Computed values

[DFT-LDA] CdTe2Zn (P-4m2): cell volume V = 118.1 Å³, number of formula units Z = 1
[AM05] CuInO8W2 (C2/c): cell volume V = 557.3 Å³, number of formula units Z = 4
[HSE06 hybrid DFT] IrNi2RuCu2 (C2/m): volume of the unit cell (24 atoms) = 289.9 Å³
[MS-PBEl] Fe3OPd (Pm-3m): volume of the unit cell (Z = 1) = 58.56 Å³, volume per atom = 11.71 Å³
[r2SCAN meta-GGA] CaGeIr (Pnma): cell volume V = 225.4 Å³, number of formula units Z = 4, volume per atom = 18.78 Å³
[PET-OMat-S+D3(BJ) (machine-learned potential)] Mo2S2SeTe (Cm): unit-cell volume = 233.1 Å³, number of atoms in the cell = 12, volume per atom = 19.43 Å³
[r2SCAN+rVV10] Cs2Mg2Te3 (C2/m): unit-cell volume = 559.9 Å³, number of atoms in the cell = 14
[DFT (PBEsol)] CHfTi (Pmn21): volume of the conventional unit cell (Z = 2) = 86.68 Å³, volume per atom = 14.45 Å³
[DFT (PBEsol)] HfMoO8V2 (Cmm2): volume of the conventional unit cell = 255.8 Å³, number of atoms in the cell = 24, volume per atom = 10.66 Å³
[MACE-MPA-0 (machine-learned potential)] Cd2PbTe3 (Imm2): cell volume = 491.9 Å³, number of atoms in the cell = 12, volume per atom = 41.00 Å³
[GAM] Ge2Si (Pnnm): unit cell volume (6 atoms) = 105.7 Å³
[DFT (PBE)] AlNb (P4/mmm): volume of the unit cell (2 atoms) = 33.61 Å³